{"compound": "NaCl-type LiH", "method": "DD-RSH-CAM", "computed Eg^dir − Eg (DD-RSH-CAM) [eV]": 0.00}
{"compound": "ordered ZnTe₀.₇₅S₀.₂₅", "space_group": "Pmn2₁", "method": "DD-RSH-CAM with spin-orbit coupling", "computed Eg^dir − Eg (DD-RSH-CAM) [eV]": 0.00}
{"compound": "Ruddlesden–Popper SnCs₂I₂Cl₂", "method": "DD-RSH-CAM with spin-orbit coupling", "computed Eg^dir − Eg (DD-RSH-CAM) [eV]": 0.00}
{"compound": "CaCs₂GeCl₆", "space_group": "Fm-3m", "method": "DD-RSH-CAM with spin-orbit coupling", "computed Eg^dir − Eg (DD-RSH-CAM) [eV]": 0.00}
{"compound": "Cd₃AgLuSe₅", "space_group": "P3m1", "method": "DD-RSH-CAM with spin-orbit coupling", "computed Eg^dir − Eg (DD-RSH-CAM) [eV]": 0.00}
{"compound": "MgB₂Se₄", "space_group": "I-4", "method": "DD-RSH-CAM with spin-orbit coupling", "computed Eg^dir − Eg (DD-RSH-CAM) [eV]": 0.00}
{"compound": "InZn₂NaS₄", "space_group": "R-3m", "method": "DD-RSH-CAM with spin-orbit coupling", "computed Eg^dir − Eg (DD-RSH-CAM) [eV]": 0.04}
{"compound": "matlockite PbClF", "method": "DD-RSH-CAM with spin-orbit coupling", "computed Eg^dir − Eg (DD-RSH-CAM) [eV]": 0.11}
{"compound": "SbOCl", "space_group": "C2/m", "method": "DD-RSH-CAM with spin-orbit coupling", "computed Eg^dir − Eg (DD-RSH-CAM) [eV]": 0.00}
{"compound": "TiAg₂Br₆", "space_group": "R-3", "method": "DD-RSH-CAM with spin-orbit coupling", "computed Eg^dir − Eg (DD-RSH-CAM) [eV]": 0.04}
{"compound": "Zn₂GeSe₄", "space_group": "P-42m", "method": "DD-RSH-CAM with spin-orbit coupling", "computed Eg^dir − Eg (DD-RSH-CAM) [eV]": 0.00}
{"compound": "AgSrAs", "space_group": "P6₃/mmc", "method": "DD-RSH-CAM with spin-orbit coupling", "computed Eg^dir − Eg (DD-RSH-CAM) [eV]": 0.00}
{"compound": "Tl₃NaCl₄", "space_group": "Pm-3m", "method": "DD-RSH-CAM with spin-orbit coupling", "computed Eg^dir − Eg (DD-RSH-CAM) [eV]": 0.00}
{"compound": "thenardite-type Cd₂SiO₄", "method": "DD-RSH-CAM with spin-orbit coupling", "computed Eg^dir − Eg (DD-RSH-CAM) [eV]": 0.10}
{"compound": "LuLiS₂", "space_group": "R-3m", "method": "DD-RSH-CAM with spin-orbit coupling", "computed Eg^dir − Eg (DD-RSH-CAM) [eV]": 1.24}
{"compound": "demicheleite-(Cl) (BiSCl)", "method": "DD-RSH-CAM with spin-orbit coupling", "computed Eg^dir − Eg (DD-RSH-CAM) [eV]": 0.10}
{"compound": "tetragonal SnZnNa₂S₄", "method": "DD-RSH-CAM with spin-orbit coupling", "computed Eg^dir − Eg (DD-RSH-CAM) [eV]": 0.00}
{"compound": "CdSbS₂Cl", "space_group": "Pnma", "method": "DD-RSH-CAM with spin-orbit coupling", "computed Eg^dir − Eg (DD-RSH-CAM) [eV]": 0.10}
{"compound": "CsK2Cd3P3", "space_group": "P-62m", "method": "DD-RSH-CAM with spin-orbit coupling", "computed Eg^dir − Eg (DD-RSH-CAM) [eV]": 0.10}
{"compound": "CdCN₂", "space_group": "R-3m", "method": "DD-RSH-CAM with spin-orbit coupling", "computed Eg^dir − Eg (DD-RSH-CAM) [eV]": 0.02}
{"compound": "magnesite (MgCO₃)", "space_group": "R-3c", "method": "DD-RSH-CAM", "computed Eg^dir − Eg (DD-RSH-CAM) [eV]": 0.44}
{"compound": "Be₃K₂SiAs₄", "space_group": "Cm", "method": "DD-RSH-CAM with spin-orbit coupling", "computed Eg^dir − Eg (DD-RSH-CAM) [eV]": 0.00}
{"compound": "ordered Rb₀.₅K₀.₅I", "space_group": "Fm-3m", "method": "DD-RSH-CAM with spin-orbit coupling", "computed Eg^dir − Eg (DD-RSH-CAM) [eV]": 0.07}
{"compound": "Na₅N₃Cl₄", "space_group": "R-3m", "method": "DD-RSH-CAM", "computed Eg^dir − Eg (DD-RSH-CAM) [eV]": 0.00}